Simulation summary

Ag1 Ca1 Si3 Sr1 in #69 | DFT (r2SCAN) | number of 4d electrons per silver atom in filled states 9.8 | band center ε_4d − EF of occupied Ag states -5.71 eV | number of 3p electrons per silicon atom in filled states 3.5 | band center ε_3p − EF of occupied Si states -2.96 eV
C11H13NO3S in #2 | r2SCAN+rVV10 | number of 2p electrons per carbon atom in filled states 2.9 | normalized first moment of the occupied C 2p projected density of states about the VBM -4.06 eV | number of 1s electrons per hydrogen atom in filled states 0.7 | normalized first moment of the occupied H 1s projected density of states about the VBM -4.32 eV | number of 2p electrons per oxygen atom in filled states 4.7 | normalized first moment of the occupied O 2p projected density of states about the VBM -2.91 eV
La3 Mg2 in #139 | DFT (r2SCAN) | number of 5d electrons per lanthanum atom in filled states 2.6 | band center ε_5d − EF of occupied La states -1.03 eV | number of 4f electrons per lanthanum atom in filled states 0.1 | band center ε_4f − EF of occupied La states -0.61 eV
B2 Ca3 Ge1 Pt9 in #164 | DFT (r2SCAN) | number of 2p electrons per boron atom in filled states 2.7 | band center ε_2p − EF of occupied B states -5.18 eV
Ga2 Ir2 Li2 Ti1 Zn1 in #115 | DFT (r2SCAN) | number of 4s electrons per gallium atom in filled states 1.3 | band center ε_4s − EF of occupied Ga states -7.25 eV | number of 4p electrons per gallium atom in filled states 2.7 | band center ε_4p − EF of occupied Ga states -3.34 eV
Hg1 O5 Tl1 V1 in #15 | DFT (r2SCAN) | number of 3d electrons per vanadium atom in filled states 3.0 | normalized first moment of the occupied V 3d projected density of states about the VBM -3.35 eV | number of 2p electrons per oxygen atom in filled states 4.9 | normalized first moment of the occupied O 2p projected density of states about the VBM -2.31 eV
Co3 Ga2 Ho1 in #191 | DFT (r2SCAN) | number of 4p electrons per gallium atom in filled states 2.5 | band center ε_4p − EF of occupied Ga states -3.69 eV
In1 Na3 O8 P2 in #14 | DFT (r2SCAN) | number of 5s electrons per indium atom in filled states 0.5 | normalized first moment of the occupied In 5s projected density of states about the VBM -6.19 eV | number of 5p electrons per indium atom in filled states 0.8 | normalized first moment of the occupied In 5p projected density of states about the VBM -4.67 eV | number of 3p electrons per phosphorus atom in filled states 1.1 | normalized first moment of the occupied P 3p projected density of states about the VBM -4.73 eV
BaH2P2O6·2H2O in #20 | DFT (r2SCAN) | number of 2p electrons per oxygen atom in filled states 5.0 | normalized first moment of the occupied O 2p projected density of states about the VBM -3.27 eV
As1 Cl1 Sr1 Zn1 in #166 | r2SCAN+rVV10 | number of 3d electrons per zinc atom in filled states 10 | normalized first moment of the occupied Zn 3d projected density of states about the VBM -6.99 eV | number of 4s electrons per arsenic atom in filled states 1.8 | normalized first moment of the occupied As 4s projected density of states about the VBM -10.58 eV | number of 4p electrons per arsenic atom in filled states 4.8 | normalized first moment of the occupied As 4p projected density of states about the VBM -2.29 eV
Ag1 As2 Sm1 in #62 | DFT (r2SCAN) | number of 5d electrons per samarium atom in filled states 2.1 | number of 4d electrons per silver atom in filled states 9.8 | band center ε_4d − EF of occupied Ag states -4.75 eV | number of 4s electrons per arsenic atom in filled states 1.6 | band center ε_4s − EF of occupied As states -10.80 eV | number of 4p electrons per arsenic atom in filled states 3.7
Ga1 Mg5 Pt6 in #71 | DFT (r2SCAN) | number of 5d electrons per platinum atom in filled states 9.3 | band center ε_5d − EF of occupied Pt states -3.52 eV | number of 4s electrons per gallium atom in filled states 1.3 | band center ε_4s − EF of occupied Ga states -7.47 eV | number of 4p electrons per gallium atom in filled states 2.6 | band center ε_4p − EF of occupied Ga states -4.45 eV
B2 Nb3 Ru5 in #127 | DFT (r2SCAN) | number of 4d electrons per niobium atom in filled states 4.0 | band center ε_4d − EF of occupied Nb states -3.13 eV | number of 4d electrons per ruthenium atom in filled states 7.2 | band center ε_4d − EF of occupied Ru states -3.33 eV | number of 2p electrons per boron atom in filled states 2.4 | band center ε_2p − EF of occupied B states -4.74 eV
C11H10ClNO2S in P-1 | r2SCAN+rVV10 | number of 2p electrons per carbon atom in filled states 2.7 | normalized first moment of the occupied C 2p projected density of states about the VBM -4.39 eV | number of 1s electrons per hydrogen atom in filled states 0.7 | normalized first moment of the occupied H 1s projected density of states about the VBM -5.21 eV | number of 2p electrons per oxygen atom in filled states 4.5 | normalized first moment of the occupied O 2p projected density of states about the VBM -3.50 eV
BaCaMg2Ag4 in R-3m | DFT (r2SCAN) | number of 5p electrons per barium atom in filled states 6.0 | band center ε_5p − EF of occupied Ba states -14.21 eV | number of 4d electrons per silver atom in filled states 9.9 | band center ε_4d − EF of occupied Ag states -5.16 eV
Cu1 Ga1 Sc2 in #225 | DFT (r2SCAN) | number of 3d electrons per scandium atom in filled states 1.9 | band center ε_3d − EF of occupied Sc states -1.94 eV | number of 3d electrons per copper atom in filled states 9.7 | band center ε_3d − EF of occupied Cu states -3.23 eV | number of 4s electrons per gallium atom in filled states 1.3 | band center ε_4s − EF of occupied Ga states -6.67 eV
Ba2 Mg5 Zn5 in #47 | DFT (r2SCAN) | number of 5p electrons per barium atom in filled states 6.0 | band center ε_5p − EF of occupied Ba states -13.70 eV | number of 3d electrons per zinc atom in filled states 10 | band center ε_3d − EF of occupied Zn states -7.39 eV
In1 Sn3 Zr12 in #123 | DFT (r2SCAN) | number of 4d electrons per zirconium atom in filled states 3.1 | band center ε_4d − EF of occupied Zr states -1.59 eV | number of 5s electrons per indium atom in filled states 1.1 | band center ε_5s − EF of occupied In states -6.41 eV | number of 5p electrons per indium atom in filled states 2.5 | band center ε_5p − EF of occupied In states -2.41 eV
O12 Si4 Tl2 U1 in #15 | DFT (r2SCAN) | number of 5f electrons per uranium atom in filled states 2.5 | normalized first moment of the occupied U 5f projected density of states about the VBM -1.64 eV | number of 3p electrons per silicon atom in filled states 0.9 | normalized first moment of the occupied Si 3p projected density of states about the VBM -5.05 eV | number of 2p electrons per oxygen atom in filled states 5.0 | normalized first moment of the occupied O 2p projected density of states about the VBM -2.85 eV
As2 Ba1 Rb2 Tl1 in #26 | r2SCAN+rVV10 | number of 6p electrons per thallium atom in filled states 1.9 | number of 4s electrons per arsenic atom in filled states 1.7 | band center ε_4s − EF of occupied As states -9.85 eV | number of 4p electrons per arsenic atom in filled states 4.3 | band center ε_4p − EF of occupied As states -1.64 eV
Br6 Ge1 Pb1 Tl2 in #14 | r2SCAN+rVV10 | number of 6s electrons per thallium atom in filled states 2.0 | normalized first moment of the occupied Tl 6s projected density of states about the VBM -4.24 eV | number of 6p electrons per thallium atom in filled states 0.8 | number of 6s electrons per lead atom in filled states 2.0 | normalized first moment of the occupied Pb 6s projected density of states about the VBM -7.37 eV | number of 6p electrons per lead atom in filled states 1.4
Ir1 Ni5 in #65 | DFT (r2SCAN) | number of 3d electrons per nickel atom in filled states 8.8 | band center ε_3d − EF of occupied Ni states -2.40 eV | number of 5d electrons per iridium atom in filled states 8.1 | band center ε_5d − EF of occupied Ir states -3.55 eV
Ir2 Y2 Zn3 in #12 | DFT (r2SCAN) | number of 4d electrons per yttrium atom in filled states 2.3 | band center ε_4d − EF of occupied Y states -2.55 eV | number of 5d electrons per iridium atom in filled states 8.4 | band center ε_5d − EF of occupied Ir states -2.51 eV | number of 3d electrons per zinc atom in filled states 9.9 | band center ε_3d − EF of occupied Zn states -7.26 eV
In12 La4 Mg1 in #229 | DFT (r2SCAN) | number of 5p electrons per indium atom in filled states 2.0 | band center ε_5p − EF of occupied In states -2.65 eV